spin-polarised G₀W₀@HSE06 (with r2SCAN+U's spin-orbit coupling added) run on ZnVP₂S₆ [C2] finished: energy separation between spin-up and spin-down conduction band minima from one-shot GW on HSE06 with spin-orbit interaction = 0.00 eV, HSE06+G0W0 band gap with spin-orbit coupling = 2.96 eV, energy of the lowest unoccupied d state above the CBM (G0W0 on HSE06, with SOC) = 0.77 eV